| formula | symmetry | case | method | n (film, λ = 248 nm) | k<sub>film</sub>(248 nm) |
|---|---|---|---|---|---|
| KGaTe2 | Cc | gap: HSE06, wavelength: 248, period: 100, width: 30, height: 150 | r2SCAN+rVV10 with the gap of HSE06, with independent particles | 2.86 | 1.44 |
| Ti<sub>3</sub>V<sub>2</sub>O<sub>11</sub> | C2/c | gap: own, wavelength: 248, period: 100, width: 30, height: 150 | r2SCAN+U, with independent particles | 2.13 | 1.68 |